Calculated properties

| formula | space group | case | functional | remark | result |
|---|---|---|---|---|---|
| tetragonal BiCaRb | P4/nmm, tetragonal | - | r2SCAN+rVV10 | - | unsigned quadrupole coupling constant (QCC) of Ca 1.39 MHz; highest nuclear quadrupole resonance frequency of calcium 0.297 MHz; EFG Vzz (Bi) 9.52 ×10²¹ V/m²; EFG asymmetry parameter η at the Bi site 0.00; unsigned quadrupole coupling constant (QCC) of Bi 97.1 MHz; highest nuclear quadrupole resonance frequency of bismuth 16.2 MHz |
| PbI2 | - | 2D sheet | HSE06 | - | electron affinity (EA) 3.72 eV |
| orthorhombic PdCuAsSe2 | Cmc21, orthorhombic | - | r2SCAN | - | bulk elastic modulus 92 GPa |
| triclinic In2ZnTe3Se | P1, triclinic | Te antisite on the Se site (Te_{Se}), in the growth that favours it most | r2SCAN+rVV10 with HSE06 band edges | - | E_form at the VBM (q = 0) -0.02 eV |
| orthorhombic Al5NiCuCo2Ru | Amm2, orthorhombic | - | PBEsol | - | enthalpy of formation -0.56 eV/atom |
| Zr2NiRuSb2 | I-42d | - | r2SCAN with spin–orbit coupling | The undoped crystal's own electrons and holes change the coefficient by 10 μV/K or more up to 10¹⁸ per cm³ at 600 K and up to 10¹⁹ at 900 K, and the second set's often at heavier doping and lower temperature too. Those values, of which some even have their sign reversed, hang on the gap, and on giving electrons and holes the same relaxation time. HSE06 gives these bands a gap of 0.83 eV | a-axis electrical conductivity per relaxation time σ/τ of the undoped material at 300 K 8.8e-06 ×10¹⁸ per Ω m s; a-axis electrical conductivity per relaxation time σ/τ of the undoped material at 600 K 0.014 ×10¹⁸ per Ω m s; a-axis electrical conductivity per relaxation time σ/τ of the undoped material at 900 K 0.24 ×10¹⁸ per Ω m s; ratio of c-axis electrical conductivity to relaxation time at 300 K without doping 6.8e-06 ×10¹⁸ per Ω m s; ratio of c-axis electrical conductivity to relaxation time at 600 K without doping 0.0086 ×10¹⁸ per Ω m s; ratio of c-axis electrical conductivity to relaxation time at 900 K without doping 0.13 ×10¹⁸ per Ω m s |
| Ta2GaC(0001)/AlGaN2(100) [wurtzite (11-20)] | - | - | r2SCAN+rVV10 with HSE06 band edges | this method failed a lab check: a barrier's change between two metals on one substrate | electron barrier height 1.42 eV; hole barrier height 2.97 eV |
| monoclinic Sc3YO8 | Cm, monoclinic | +1.6% biaxial strain in the (010) plane, other dimensions held | r2SCAN+D3(BJ)-ATM | - | mean electronic dielectric constant ε∞ 4.326; mean long-wavelength refractive index 2.080 |
| monoclinic TaLaBa2O6 | C2/m, monoclinic | missing Ta atom (V_{Ta}), in the growth that favours it most | r2SCAN with HSE06 band edges | further charges may be stable | E_form at the VBM (q = +3) 1.28 eV; E_form at the VBM (q = +2) 2.09 eV; E_form at the VBM (q = +1) 4.44 eV; E_form at the VBM (q = 0) 6.02 eV; E_form at the VBM (q = -1) 7.78 eV; E_form at the VBM (q = -3) 11.91 eV |
| LuIrSi | Pnma | - | r2SCAN | - | second-order elastic constant C44 117 GPa; second-order elastic constant C55 102 GPa; second-order elastic constant C66 102 GPa |
| tetragonal Hf2La2O5Se2 | I4/mmm, tetragonal | +1.5% biaxial strain in the (001) plane | r2SCAN | - | V/N 18.7 Å3/atom |
| rhombohedral NbSr3Ba3O8 | R-3m, rhombohedral | - | r2SCAN | - | shortest Nb–O distance 2.02 Å; shortest Sr–O distance 2.54 Å; shortest Ba–O distance 2.70 Å |